Calculated properties

We ran r2SCAN on ordered Ga₀.₅Al₀.₅P (P6₃mc, hexagonal) and found that its enthalpy of formation is -0.63 eV atom⁻¹.

When UBe₂CsCl₈ (R3̄, rhombohedral) is calculated with r2SCAN+U, the band center ε_3p − E_VBM of occupied Cl states is -3.72 eV.

We ran r2SCAN on the 193Ir Mössbauer spectrum of Ir₃SrP₂ (C2/m, monoclinic) and found that its mean isomer shift δ with respect to metallic iridium is -0.72 mm/s.

We ran r2SCAN+rVV10 on GeBSe4 (I41/a) and found that its average Ge Bader charge is 1.00 e, its average B Bader charge is 0.79 e and its average Se Bader charge is -0.45 e.

When RuAlBa₂O₆ (Fm3̄m, cubic) is calculated with r2SCAN and HSE06, the frequency of the most intense IR-active phonon is 272 cm⁻¹, the highest infrared intensity among the vibrational modes is 10074 km/mol, the sum of infrared (IR) band intensities is 13008 km/mol and the highest LO frequency of the IR-active modes is 675 cm⁻¹.

When ordered In₀.₄Ga₀.₆N (Imm2, orthorhombic) is calculated with HSE06 (remark: doubtful), the harmonic mean of the directional hole effective masses is 0.394 m₀.

We ran r2SCAN on TiZrSb (P4/nmm, tetragonal) and found that its number of electrons in occupied 4d states per Zr atom is 3.3, its zirconium 4d band centre (filled states only, Fermi level at zero) is -2.19 eV, its number of electrons in occupied 3d states per Ti atom is 3.1, its titanium 3d band centre (filled states only, Fermi level at zero) is -1.55 eV, its number of electrons in occupied 5s states per Sb atom is 1.4 and its antimony 5s band centre (filled states only, Fermi level at zero) is -10.62 eV.

We ran LDA on S substituting for Te (site 1 of 2) in Cd5Se3Te2 (Cm) (1 in 6) and found that its calculated occupied-unoccupied gap is 0.019 eV.

When Fe₃MnSi₈ (P4/mmm, tetragonal) is calculated with r2SCAN, the mean Mn Bader volume is 10.6 Å^3, the mean Fe Bader volume is 11.3 Å^3 and the mean Si Bader volume is 13.0 Å^3.

We ran HSE06 on GaS₂ (P1̄, triclinic) and found that its net spin moment is 0.00 μ_B/atom.

We ran PBEsol on Al₂Ag₄Mg (0001) (R3̄m, rhombohedral) (t_film = 6.9 Å) and found that its E_surf is 0.86 J m⁻².

When GaHg₂AgSe₃S (Cm, monoclinic) is calculated with PBEsol (remark: without LO-TO splitting), the ω_max(Γ) is 310 cm⁻¹.